Computed values

| compound | space group | system | method | remark | result |
|---|---|---|---|---|---|
| rhombohedral SbI₃ | - | tin replacing antimony (SnSb) | r2SCAN+rVV10 with HSE06 band edges | - | unpaired electron count at charge +1 0.00; unpaired electron count at charge 0 1; unpaired electron count at charge -1 0.00 |
| triclinic Cl3 I2 Ta1 | P1̄, no. 2 | iodine vacancy (VI), crystallographic site 2i, (x, y, z) = (0.5, 0.61, 0.35) | r2SCAN+rVV10 with HSE06 band edges | further charges may be stable | unpaired electron count at charge +1 0.00; unpaired electron count at charge 0 1 |